Calculated properties

We ran r²SCAN on LaHSe (space group P63/mmc) and found that its band center ε_4p − E_VBM of occupied Se states is -1.34 eV.
When lacunar spinel GeV₄S₈ is calculated with r²SCAN, the band center ε_3p − E_VBM of occupied S states is -3.53 eV.
We ran r2SCAN+rVV10 on CsNaInI₃ (space group P2₁/m, no. 11) and found that its band center ε_5p − E_VBM of occupied I states is -1.96 eV.